DFT results

Calculations on InGa3S4 (space group P3m1) with r²SCAN+D4 yield a unit cell volume of 182.0 Å³ and a number of formula units Z of 1.
With r²SCAN, we obtain for PbSnCo (space group #46) a conventional cell volume of 232.1 Å³, a number of atoms in the cell of 12 and a volume per atom of 19.34 Å³.
Calculations on VNb$_4$TaN$_6$ (space group #174) with SCAN yield a unit cell volume of 132.3 Å³ and a number of atoms in the cell of 12.
With PBEsol, we obtain for BiAlPb$_2$O$_6$ (space group #225) a cell volume V (Z = 4) of 509.7 Å³.
Calculations on KPaAs2 (space group R-3m) with r²SCAN yield a unit-cell volume (hexagonal axes) of 359.8 Å³ and a number of atoms in the cell of 12.
With r²SCAN+rVV10, we obtain for AlSc$_3$C (space group #194) a volume of the conventional unit cell (Z = 2) of 184.8 Å³.
Calculations on NbReSi (space group P-62m) with WC yield a cell volume V of 133.3 Å³ and a number of formula units Z of 3.
Calculations on AlGaBa (space group #187) with r²SCAN yield a volume of the conventional unit cell (Z = 1) of 89.55 Å³.
Calculations on PbCdAu$_6$ (space group #25) with PBEsol yield a volume of the conventional unit cell (8 atoms) of 148.5 Å³ and a volume per atom of 18.56 Å³.
Calculations on anhydrite II (calcium sulphate) with r²SCAN+rVV10 yield a unit-cell volume (24 atoms) of 299.8 Å³ and a volume per atom of 12.49 Å³.
With r²SCAN+rVV10, we obtain for Sr2Bi2S5 (space group P-3m1) a unit-cell volume of 239.8 Å³ and a number of formula units Z of 1.
With BLYP, we obtain for chalcocyanite (copper(II) sulfate) a volume of the unit cell of 307.4 Å³ and a number of formula units Z of 4.
With LDA, we obtain for SrCuPb (space group P63/mmc) a unit cell volume (6 atoms) of 153.0 Å³.
With PBEsol, we obtain for AlGa$_3$N$_4$ (space group #38) a unit-cell volume of 178.4 Å³ and a number of atoms in the cell of 16.
With PBEsol, we obtain for YInSc$_6$N$_8$ (space group #160) a cell volume V (hexagonal axes) of 561.8 Å³, a number of atoms in the cell of 48 and a volume per atom of 11.71 Å³.
Calculations on cassiterite (stannic oxide) with PBEsol yield a conventional cell volume of 72.69 Å³, a number of formula units Z of 2 and a volume per atom of 12.12 Å³.